DFT results

At the r2SCAN meta-GGA level, Ba6Ga2Sn (Immm) shows a formation energy per atom of -0.42 eV per atom.

At the HSE06 + SOC level, holes in the valence band of ordered InAs₀.₂₅P₀.₇₅ (Amm2) shows a (PF/τ)_max (300 K) of 9.0 ×10¹⁰ W/(m K² s), a (PF/τ)_max (600 K) of 31 ×10¹⁰ W/(m K² s) and a (PF/τ)_max (900 K) of 56 ×10¹⁰ W/(m K² s).

According to r2SCAN meta-GGA, MgAg₂SiSe₃S (Cm) (remark: signs depend on the cell's orientation) has an e31 component of the piezoelectric stress tensor of -0.27 C/m2, an e32 component of the piezoelectric stress tensor of 0.32 C/m2, an e33 component of the piezoelectric stress tensor of 0.04 C/m2 and an e35 component of the piezoelectric stress tensor of 0.01 C/m2.

According to HSE06 + SOC, holes in the valence band of CdRbBr₃ (Pnma) has an absolute Seebeck coefficient S(T = 300 K) at doping level N = 1e+18 cm⁻³ of 679 μV/K, an absolute Seebeck coefficient S(T = 300 K) at doping level N = 1e+19 cm⁻³ of 481 μV/K, an absolute Seebeck coefficient S(T = 300 K) at doping level N = 1e+20 cm⁻³ of 289 μV/K and an absolute Seebeck coefficient S(T = 300 K) at doping level N = 1e+21 cm⁻³ of 117 μV/K.